DFT results

[r2SCAN] Hf3Nb2Ge3 (hafnium niobium germanide) in P63/mcm: magnitude of the Nb quadrupole coupling constant = 33.3 MHz, highest Nb NQR frequency = 5.55 MHz, V_zz at the Ge nucleus = 6.49 ×10²¹ V/m², asymmetry parameter η of the Ge EFG tensor = 0.50, magnitude of the Ge quadrupole coupling constant = 30.8 MHz, highest Ge NQR frequency = 5.02 MHz
[r2SCAN] ordered Zr0.5Ti0.5Ni in Amm2: magnitude of the Ti quadrupole coupling constant = 4.14 MHz, highest Ti NQR frequency = 0.823 MHz